First-principles data

| Compound | Space group | Case | Functional | Remark | Result |
|---|---|---|---|---|---|
| CoErGe | Pnma | - | r2SCAN | - | quadrupole coupling size (Ge) 19.2 MHz; highest NQR line (Ge) 3.10 MHz |
| In3As2Sb | Immm | +1% biaxial strain in the (001) plane | HSE06 | - | density of states within about 0.2 eV of the Fermi level 0.488 states/eV per atom; energy relative to the unstrained cell 1.539 meV/atom; mean in-plane stress, positive in tension 0.887 GPa |
| Ta2TiO6 | P4_2/mnm | - | r2SCAN+U | - | formation energy -3.14 eV/atom |
| NbHfInO6 | P-31c | - | r2SCAN + SOC | - | valence spin splitting 0.00 meV; valence spin splitting coefficient α 0.00 eV Å; conduction spin splitting 0.00 meV; conduction spin splitting coefficient α 0.00 eV Å |
| Zn2BeHgS2Se2 | P2 | - | r2SCAN-L | - | mean electron effective mass 0.15 m_e |
| ScCeSi3 | Cmcm | - | r2SCAN | - | states at the Fermi level per eV per atom of its element (Ce 5d) 0.38; states at the Fermi level per eV per atom of its element (Ce 4f) 1.50; states at the Fermi level per eV per atom of its element (Sc 3d) 0.73; states at the Fermi level per eV per atom of its element (Si 3p) 0.17 |
| Li4Tb3ErS8 | R-3m | - | r2SCAN | - | formation energy -2.12 eV/atom |
| Cu10YSr | Pmmm | - | r2SCAN | - | interband ε2 (0.5 eV) 84; interband ε2 (0.75 eV) 52; interband ε2 (1 eV) 28; interband ε2 (1.25 eV) 17; interband ε2 (1.5 eV) 11; interband ε2 (2 eV) 9.0 |
| alpha-tin monosulfide | - | free carriers (electrons) | r2SCAN + SOC | The undoped crystal's own electrons and holes change the coefficient by 10 μV/K or more up to 10¹⁸ per cm³ at 900 K, and the second set's often at heavier doping and lower temperature too. Those values hang on the gap, and on giving electrons and holes the same relaxation time. r2SCAN usually makes a gap too narrow. HSE06 gives these bands a gap of 1.17 eV | highest power factor over relaxation time (300 K) 15 ×10¹⁰ W/(m K² s); highest power factor over relaxation time (600 K) 45 ×10¹⁰ W/(m K² s); highest power factor over relaxation time (900 K) 82 ×10¹⁰ W/(m K² s) |
| MoY2O6 | C2/c | - | Boltzmann equation in the hybrid HSE06 | - | share of the lattice thermal conductivity that is tunnelling between modes at 300 K by the Boltzmann equation in HSE06 23.53 %; ratio of the best direction's lattice thermal conductivity to the worst's at 300 K by the Boltzmann equation in HSE06 1.39; lattice thermal conductivity in its worst direction at 300 K by the Boltzmann equation in HSE06 2.34 W/(m K); mean width of the phonons, as a share of their frequency, at 300 K by the Boltzmann equation in HSE06 2.55 %; mean lattice thermal conductivity in HSE06 at 300 K 2.71 W/(m K) |
| Zn6Pt3Ba2 | P-62m | - | r2SCAN | - | formation energy -0.51 eV/atom |
| Hf2CuAg3O6 | P6_3 | - | r2SCAN | - | volume 14.4 Å³/atom |
| C8H18I4Si2 | P-1 | - | r2SCAN+rVV10 shifted to the HSE06 gap | - | refractive index at 589 nm (at 45° from b) 1.81; refractive index at 589 nm (at 33° from c) 1.91; refractive index at 589 nm (at 24° from a) 2.00 |
| CH6N6O5 | P-1 | - | r2SCAN+rVV10 | - | field gradient Vzz (C) 2.52 ×10²¹ V/m²; field gradient's asymmetry (C) 0.32 |
| Cu2GdO4 | C2/c | - | r2SCAN | - | rms displacement along one axis at 0 K (Gd) 0.030 Å; rms displacement along one axis at 0 K (Cu) 0.037 Å; rms displacement along one axis at 0 K (O) 0.054 Å |
| Pt2CuGa | P4/mmm | - | PBEsol | - | density of states within about 0.4 eV of the Fermi level 0.238 states/eV per atom; shear modulus (Hill average) 81.54 GPa; Young's modulus (Hill average) 217.8 GPa; elastic constant C11 317.3 GPa; elastic constant C12 173.9 GPa; elastic constant C13 181.7 GPa |